Computed values

With r2SCAN, we obtain for Sr2PdCu3Sn4 in No. 115 an absorption of a small sphere in water (400 to 700 nm) of 26 μm²/μm³ and an absorption of a small sphere in water (700 to 1350 nm) of 4.8 μm²/μm³.
With r2SCAN, we obtain for La2YIn3 in P4/mmm an absorption of a small sphere in water (400 to 700 nm) of 18 μm²/μm³ and an absorption of a small sphere in water (700 to 1350 nm) of 3.9 μm²/μm³.
Calculations on CaRu2GeP in No. 107 with r2SCAN yield an absorption of a small sphere in water (400 to 700 nm) of 15 μm²/μm³ and an absorption of a small sphere in water (700 to 1350 nm) of 8.0 μm²/μm³.
Calculations on HoTl3 in No. 221 with r2SCAN yield an absorption of a small sphere in water (400 to 700 nm) of 16 μm²/μm³ and an absorption of a small sphere in water (700 to 1350 nm) of 2.7 μm²/μm³.
Calculations on Ba2Rh5Ge4 in No. 69 with r2SCAN yield an absorption of a small sphere in water (400 to 700 nm) of 21 μm²/μm³ and an absorption of a small sphere in water (700 to 1350 nm) of 5.7 μm²/μm³.
With r²SCAN+rVV10, we obtain for AmOI in P4/nmm an absorption of a small sphere in water (400 to 700 nm) of 1.4 μm²/μm³ and an absorption of a small sphere in water (700 to 1350 nm) of 3.3 μm²/μm³.
With r2SCAN, we obtain for Ni5As in Cmmm an absorption of a small sphere in water (400 to 700 nm) of 16 μm²/μm³ and an absorption of a small sphere in water (700 to 1350 nm) of 3.7 μm²/μm³.
With r2SCAN, we obtain for Y2MgIn in No. 123 an absorption of a small sphere in water (400 to 700 nm) of 17 μm²/μm³ and an absorption of a small sphere in water (700 to 1350 nm) of 4.3 μm²/μm³.
With r2SCAN, we obtain for SrY2Ir2 in No. 139 an absorption of a small sphere in water (400 to 700 nm) of 15 μm²/μm³ and an absorption of a small sphere in water (700 to 1350 nm) of 6.4 μm²/μm³.
With r2SCAN, we obtain for Cu2AgAu9 in No. 123 an absorption of a small sphere in water (400 to 700 nm) of 31 μm²/μm³ and an absorption of a small sphere in water (700 to 1350 nm) of 0.88 μm²/μm³.
With r2SCAN, we obtain for Y6RhPd2 in No. 71 an absorption of a small sphere in water (400 to 700 nm) of 19 μm²/μm³ and an absorption of a small sphere in water (700 to 1350 nm) of 5.2 μm²/μm³.
Calculations on LaPdSn2 in No. 11 with r2SCAN yield an absorption of a small sphere in water (400 to 700 nm) of 16 μm²/μm³ and an absorption of a small sphere in water (700 to 1350 nm) of 6.6 μm²/μm³.